When a (001)-oriented surface of germanium (Ge) (18.7 Å film, hydrogen-capped) is calculated with MACE-MPA-0 (machine-learned potential), the surface energy relative to the bulk and H2 molecules is 0.563 J/m².
We ran PET-OMat-S (machine-learned potential) on the (11-20) surface of SnSi3 (R3m) (4.1 Å film, hydrogen-capped) and found that its surface energy relative to the bulk and H2 molecules is 0.071 J/m².